Formula  Space group  Method  Correlation contribution to the cohesive energy [eV per atom]
Cu2S3SeSiZn  Cm  derived from AFQMC on cohesion (with the RPA's size correction)  1.71
CaGa2Mg2N4  Cm  derived from AFQMC on cohesion (with the RPA's size correction)  1.91